Calculated properties

crystal	space group	case	functional	remark	result	experiment
amorphous gallium indium zinc oxide (In/(Ga+In+Zn) = 0.23, Zn/(Ga+In+Zn) = 0.22)	-	-	r²SCAN with HSE06's shift	a learned potential made the glass	n at 633 nm 1.960	-
AmKSe4	P4/nbm	-	r²SCAN+rVV10	-	3p-projected electron count per K site in the occupied bands 6.0; K 3p-band center vs. EF (occupied states) -13.73 eV; 6d-projected electron count per Am site in the occupied bands 2.0; 5f-projected electron count per Am site in the occupied bands 6.5; Am 5f-band center vs. EF (occupied states) -0.61 eV; 4p-projected electron count per Se site in the occupied bands 4.4	-
Fe3CaO5 (130) surface	Cmcm	top layer CaO, then 2 O	r²SCAN+U	-	half the trace of the surface stress tensor (tensile positive) 2.5 N/m	-
Bi2In8Au	C2/m	-	r²SCAN	-	real part of the dielectric function at 633 nm -22; imaginary permittivity ε″ at 633 nm 25	-
SnSm2S5	Pbam	-	r²SCAN	4f levels left out	energy above the convex hull 0.0 meV/atom; volumetric mass density 5.57 g/cm³; ΔEf with SOC -1.687 eV atom⁻¹	-
AlGaMgO4	P4122	-	r²SCAN	-	static k value 8.8	-
Hg2MgSe3	Imm2	F(Se), 2b site (0, 0.5, 0.27), under growth conditions most favorable to the defect	r²SCAN+rVV10 with HSE06 band edges	-	formation energy (EF = Eg/2) 0.78 eV	-
Nb6YKF18	R3	-	r²SCAN shifted to the HSE06 gap	-	computed onset–gap separation (E_onset − E_gap) 0.00 eV; optical absorption edge at 10 μm⁻¹ (direct transitions only) 2.23 eV; 589 nm absorption coefficient due to k-conserving transitions 0.00 per μm; theoretical maximum power conversion efficiency of a 0.5 μm thick solar cell from direct absorption 9.2 %	-
InLa3O6	Cmc21	O(i), under the most favorable growth conditions for the defect	r²SCAN with HSE06 band edges	-	formation energy (EF = Eg/2) 1.69 eV	-
CrTa2B2 (201) surface	P4/mbm	NSP calculation	PBEsol	-	surface energy γ 3.62 J/m²	-
Cd2Sn2AsP3	C2	-	HSE06 + SOC	-	intrinsic Seebeck coefficient at 600 K -574 μV K⁻¹; intrinsic Seebeck coefficient at 900 K -363 μV K⁻¹	-
Pd2Mg3	R-3	-	r²SCAN	-	real part of the dielectric function at 633 nm -14; imaginary permittivity ε″ at 633 nm 10	-
SnMn5O8	I-4m2	-	r²SCAN+U	-	dNN(Sn–O) 2.00 Å; dNN(Mn–O) 2.01 Å	-
R-3m Y2C(10-14) on R-3c Ga2O3(01-12)	-	-	r²SCAN+rVV10	this method failed a lab check: work of separation	work of separation W_sep 3.49 J/m²	-
Al2Sc11Ge8	I4/mmm	-	r²SCAN	-	g(EF) 0.59 per eV per atom	-
high-temperature hexagonal Al2BaO4	-	-	r²SCAN	-	volumetric mass density 4.07 g/cm³; E_compound − E_competing phases -20 meV/atom; E_coh 6.26 eV atom⁻¹	Al2BaO4 (P63): density = 3.99 g/cm³
Sc3LaS4	Pm-3m	ε_biax = -0.75% in the (001) plane	HSE12	-	mean density of states in a window of roughly ±0.2 eV centred on EF 0.426 states/eV per atom; strain energy 1.881 meV/atom; avg. in-plane stress (+ = tension) -2.058 GPa	-
Cd5ZnSe3Te3	Pm	-	HSE12s	-	computed direct band gap 1.099 eV	-
C4H10CaN8O6	P-1	-	r²SCAN + SOC	-	SOC-induced valence-band spin splitting 0.00 meV; linear-in-k valence-band spin-splitting parameter 0.00 eV Å; energy separation of the spin-split conduction bands 0.00 meV; CB spin-splitting coefficient α 0.00 eV Å	-
ordered Ga0.25Al1.75O3	R-3	-	r²SCAN	-	one-dimensional r.m.s. amplitude of vibration of gallium atoms at 298 K 0.053 Å; one-dimensional r.m.s. amplitude of vibration of aluminum atoms at 298 K 0.054 Å; one-dimensional r.m.s. amplitude of vibration of oxygen atoms at 298 K 0.058 Å	-
SnSTe	F-43m	-	r²SCAN	-	mean density of states in a window of roughly ±0.4 eV centred on EF 0.268 states/eV per atom	-
Pd5Pt4	I4/mmm	-	HSE06	-	computed band gap Eg 0.00 eV	-
SnNiAgS4	Imma	-	HSE06	-	computed band gap in one spin channel 1.72 eV	-
FeMnAs4	P2/m	-	r²SCAN	-	E_form -0.20 eV atom⁻¹	-
B2 HgCa	-	-	r²SCAN+rVV10	-	volumetric mass density 7.71 g/cm³; E_coh 2.09 eV atom⁻¹; DOS at the Fermi level 0.535 per eV per atom	-
ZnK2GeBr6	R3	-	r²SCAN+rVV10 shifted to the HSE06 gap	-	optical absorption edge at 1 μm⁻¹ (direct transitions only) 3.61 eV; computed onset–gap separation (E_onset − E_gap) 0.07 eV; optical absorption edge at 10 μm⁻¹ (direct transitions only) 3.88 eV; 589 nm absorption coefficient due to k-conserving transitions 0.00 per μm; theoretical maximum power conversion efficiency of a 0.5 μm thick solar cell from direct absorption 0.8 %	-
Sn2Ni2NbMg	R3m	-	r²SCAN	-	average net Bader charge per Mg atom 1.59 e; average net Bader charge per Nb atom 1.16 e; average net Bader charge per Ni atom -1.08 e; average net Bader charge per Sn atom -0.30 e	-
Os contact on In2AsP(110)	-	-	r²SCAN with HSE06 band edges	this method failed a lab check: a barrier's change between two contacts on one III–V crystal; this method failed a lab check: a barrier's change between two nitrides or other such compounds on Si or Ge	electron barrier height -0.46 eV; hole barrier height 1.21 eV	-
Dy2SmK3S6	C2/m	-	HSE06	4f levels left out	computed minimum direct energy gap 3.59 eV	-
Sn3AgCo3	Cm	-	PBEsol	-	average first-shell bond length around the Co site 2.603 Å	-
YLaGe3	Cmcm	-	r²SCAN	-	volumetric mass density 6.27 g/cm³	-
MgCs2H4	I4/mmm	-	HSE06	-	computed band gap Eg 3.96 eV	-